DFT results

Q: What does r2SCAN give for Ca2RhZrO6 (space group P21/c)?
A: The magnetization is 0.096 T.

Task: estimate the r2SCAN result for Ni15Mn2Y2 (space group R-3m).
Answer: magnetization 0.73 T and DOS spin polarization at E_F -64 %